{"compound": "MgNb₃Ir₂NiIn₂", "space_group": "Amm2, #38", "method": "HSE06 hybrid DFT", "cell volume V (Z = 2) [Å³]": 296.2}
{"compound": "ordered AgTe₀.₅S₁.₅", "space_group": "Cc, #9", "method": "r2SCAN meta-GGA", "unit cell volume [Å³]": 567.8, "number of atoms in the cell": 24}
{"compound": "cubic perovskite MgRbCl₃", "method": "r2SCAN meta-GGA", "cell volume (5 atoms) [Å³]": 124.5}
{"compound": "intermetallic MgAl", "space_group": "R3̄m, #166", "method": "DFT-LDA", "volume of the conventional unit cell (hexagonal axes) [Å³]": 111.2, "number of atoms in the cell": 6}